Simulation summary

L21 SnFeRh<sub>2</sub> was studied in r2SCAN meta-GGA, where its log-log slope of magnetic moment versus volume equals 0.69 and its bulk modulus equals 193 GPa. Within r2SCAN meta-GGA, DyNaO<sub>2</sub> [R-3m] (remark: 4f levels left out) is found to have a computed VBM–CBM gap of 5.03 eV. Within r2SCAN meta-GGA, ZnIr<sub>4</sub>La<sub>2</sub>Sb<sub>3</sub> [P-4m2] is found to have a plasma frequency ω<sub>p</sub> of 3.12 eV, a Fermi-surface rms average of v<sub>F</sub> of 4.33 ×10⁵ m/s, a product of electrical resistivity ρ and carrier mean free path λ of 23.3 ×10⁻¹⁶ Ω m², a lowest plasma frequency ω<sub>p</sub> of 2.10 eV, an ω<sub>p</sub>,max of 3.52 eV and a best-axis ρλ of 18.4 ×10⁻¹⁶ Ω m². Within r²SCAN+rVV10, a LiCl (100)/Li<sub>2</sub>S (111) junction is found to have a work of separation W<sub>sep</sub> of 0.374 J m⁻², a minimum atom–atom distance between film and substrate of 2.44 Å and an interface dipole of 0.504 eV. Within r²SCAN with HSE06 band edges, F vacancy in Mg2(SeO3)F2 [Pnma] (remark: further charges may be stable) is found to have a (+/0) CTL above the VBM of 4.97 eV, a (+/0) CTL below the CBM of 1.84 eV, a (0/-) CTL above the VBM of 5.17 eV and a (0/-) CTL below the CBM of 1.64 eV. Zr<sub>2</sub>HfN<sub>3</sub> [P2<sub>1</sub>/m] was studied in MACE-MPA-0 (machine-learned potential) (remark: without LO-TO splitting), where its highest optical phonon frequency at Γ equals 482 cm^-1. Ag2ScGaSSe3 [P1] was studied in DFT (PBEsol), where its lowest q = 0 optical phonon frequency ν<sub>opt</sub> (minus sign if imaginary) equals 19.93 cm^-1, its orientationally averaged electronic relative permittivity ε<sub>r</sub>,∞ equals 8.082 and its isotropically averaged refractive index n(λ → ∞) equals 2.843. Hg<sub>3</sub>Cs<sub>2</sub>I<sub>8</sub> [Cm] was studied in r²SCAN+rVV10, where its incompressibility equals 10 GPa. LaMgIrIn3 [Pmma] was studied in r2SCAN meta-GGA, where its η<sub>Q</sub>(La) equals 0.98, its magnitude of C<sub>Q</sub>(La) equals 36.5 MHz, its highest zero-field quadrupole resonance frequency of the La nuclei equals 7.01 MHz, its electric field gradient V<sub>zz</sub> at Mg equals -3.90 ×10²¹ V/m² and its η<sub>Q</sub>(Mg) equals 0.05. Within r2SCAN meta-GGA, SmMoO4Br [P-1] is found to have a shear modulus μ of 20.8 GPa, an E of 55.5 GPa, a Poisson's coefficient ν of 0.34, a ρ of 5.02 g/cm³, a bulk modulus of 50.1 GPa and a Ranganathan–Ostoja-Starzewski anisotropy index of 5.1. Within r2SCAN meta-GGA, Au<sub>2</sub>Mg<sub>2</sub>Sb [P4/mbm] is found to have an Au 5d partial density of states at the Fermi level per eV per Au atom of 0.045, a Sb 5s partial density of states at the Fermi level per eV per Sb atom of 0.047 and a Sb 5p partial density of states at the Fermi level per eV per Sb atom of 0.45. Within r²SCAN+U, MoWCa<sub>2</sub>O<sub>6</sub> [C2/m] is found to have a n(W 5d) per atom summed over filled states of 3.3, a band center ε_5d − E<sub>VBM</sub> of occupied W states of -5.65 eV, a n(Mo 4d) per atom summed over filled states of 4.1, a band center ε_4d − E<sub>VBM</sub> of occupied Mo states of -3.78 eV, a n(O 2p) per atom summed over filled states of 5.1 and a band center ε_2p − E<sub>VBM</sub> of occupied O states of -4.79 eV. Zn<sub>3</sub>PtMg<sub>2</sub> [R-3m] was studied in r2SCAN meta-GGA, where its n(Pt 5d) per atom summed over filled states equals 9.4, its occupied Pt 5d band centre relative to E<sub>F</sub> equals -3.73 eV, its n(Zn 3d) per atom summed over filled states equals 10 and its occupied Zn 3d band centre relative to E<sub>F</sub> equals -7.79 eV. A dilute Si solute in CoRu7 [P-6m2] was studied in r2SCAN meta-GGA (remark: it replaces Ru), where its solution enthalpy at the solid solubility limit equals 0.53 eV and its solute relaxation volume equals -1.3 Å³ per solute atom. In<sub>3</sub>Pt<sub>4</sub>Sr<sub>2</sub>Sb [P-4m2] was studied in r2SCAN meta-GGA, where its electric field gradient V<sub>zz</sub> at Sr equals -0.65 ×10²¹ V/m², its η<sub>Q</sub>(Sr) equals 0.83, its magnitude of C<sub>Q</sub>(Sr) equals 4.80 MHz, its highest zero-field quadrupole resonance frequency of the Sr nuclei equals 0.754 MHz, its electric field gradient V<sub>zz</sub> at Sb equals -10.1 ×10²¹ V/m² and its η<sub>Q</sub>(Sb) equals 0.00. Within DFT-LDA, TaPbBa<sub>2</sub>O<sub>6</sub> [R-3] is found to have a volume of 14.9 A^3/atom. GaCo<sub>3</sub> [Pmmn] was studied in r²SCAN + SOC, where its spin-only magnetisation equals 1.24 T. Cl on O's site in Li2PdO2 [Immm] was studied in HSE06 hybrid DFT (remark: further charges may be stable), where its (+/0) CTL above the VBM equals 2.36 eV and its (+/0) CTL below the CBM equals 0.84 eV. TiSrNaF<sub>6</sub> [P2<sub>1</sub>2<sub>1</sub>2<sub>1</sub>] was studied in r²SCAN+U, where its n(Ti 3d) per atom summed over filled states equals 1.9, its band center ε_3d − E<sub>VBM</sub> of occupied Ti states equals -3.65 eV, its n(F 2p) per atom summed over filled states equals 5.7 and its band center ε_2p − E<sub>VBM</sub> of occupied F states equals -5.62 eV. Within r²SCAN+rVV10, C11H12ClNO3 [P-1] is found to have a mean Bader atomic volume of carbon of 8.9 Å^3, a mean Bader atomic volume of hydrogen of 6.3 Å^3, a mean Bader atomic volume of oxygen of 15.3 Å^3, a mean Bader atomic volume of nitrogen of 7.1 Å^3 and a mean Bader atomic volume of chlorine of 30.3 Å^3. Within r²SCAN+rVV10, an YF<sub>3</sub> (101)/CaF<sub>2</sub> (111) junction is found to have a work of separation W<sub>sep</sub> of 0.816 J m⁻², a minimum atom–atom distance between film and substrate of 2.21 Å and an interface dipole of 0.553 eV. Within r²SCAN+U, Co<sub>4</sub>ZnO<sub>8</sub> [C2/m] (at 300 kelvin) is found to have a median mean free path Λ of thermal energy carriers of 10 nm, a median group velocity of heat-carrying phonons of 4.0 km/s and a median heat-carrier lifetime of 2.7 ps. Within r²SCAN+rVV10, Bi<sub>2</sub>PbPo<sub>4</sub> [R-3m] is found to have a unit cell dimension a of 4.546 Å and a lattice parameter c of 42.91 Å. Al at the Ti position (AlTi) in Ti<sub>2</sub>Ba<sub>3</sub>O<sub>7</sub> [Fmm2] was studied in r²SCAN with HSE06 band edges, where its emission bandwidth at 300 K for electron capture by a center of charge 0 equals 0.65 eV. Within r2SCAN meta-GGA, Al<sub>12</sub>Mg<sub>16</sub>Sr [I-43m] is found to have a formation enthalpy of -0.04 eV atom⁻¹. Within r2SCAN meta-GGA, MoSc<sub>2</sub>Ba<sub>3</sub>O<sub>9</sub> [P-3m1] is found to have an incompressibility of 141 GPa. The O-Be pair (ON–BeGa) in wurtzite GaN [P6<sub>3</sub>mc] was studied in HSE06 hybrid DFT, where its pair binding energy (energy cost of separating the pair) for Fermi energy at the valence band edge equals 0.51 eV, its pair binding energy (energy cost of separating the pair) for Fermi energy at mid-gap equals 0.92 eV, its pair binding energy (energy cost of separating the pair) for Fermi energy at the conduction band edge equals 0.92 eV and its pair binding energy (energy cost of separating the pair) for neutral defects equals 3.71 eV. Within r2SCAN meta-GGA, YBa<sub>2</sub>O<sub>4</sub> [I4/mmm] is found to have a volume of 18.4 A^3/atom. Within r2SCAN meta-GGA, Sn<sub>2</sub>Cu<sub>2</sub>Ba [I4/mmm] is found to have a nearest-neighbour Cu–Sn distance of 2.64 Å and a nearest-neighbour Ba–Cu distance of 3.62 Å. Within r²SCAN + SOC, electrons in LiCaAlN2 [P21/c] is found to have a thermopower at 300 K for a doping level of 1e+18 cm⁻³ of -579 μV/K, a thermopower at 300 K for a doping level of 1e+19 cm⁻³ of -381 μV/K, a thermopower at 300 K for a doping level of 1e+20 cm⁻³ of -193 μV/K and a thermopower at 300 K for a doping level of 1e+21 cm⁻³ of -58 μV/K. MoZnN<sub>2</sub> [P6<sub>3</sub>/mmc] was studied in r²SCAN + SOC (remark: The undoped crystal's own electrons and holes change the coefficient by 10 μV/K or more up to 10¹⁹ per cm³ at 600 K and up to 10¹⁹ at 900 K, and the second set's often at heavier doping and lower temperature too. Those values, of which some even have their sign reversed, hang on the gap, and on giving electrons and holes the same relaxation time. r2SCAN usually makes a gap too narrow. HSE06 gives these bands a gap of 0.98 eV), where its undoped Seebeck coefficient at 300 K in the density-of-states scattering model equals 347 μV/K, its undoped Seebeck coefficient at 600 K in the density-of-states scattering model equals 200 μV/K and its undoped Seebeck coefficient at 900 K in the density-of-states scattering model equals 156 μV/K. A vacant Sn site (VSn) in SnZrS<sub>3</sub> [Pnma] was studied in r²SCAN+rVV10 with HSE06 band edges (remark: further charges may be stable), where its no-phonon line energy for hole trapping by the defect in charge state -1 equals 0.87 eV and its crossing-point barrier for nonradiative multiphonon hole capture by the center in charge state -1 equals 0.02 eV.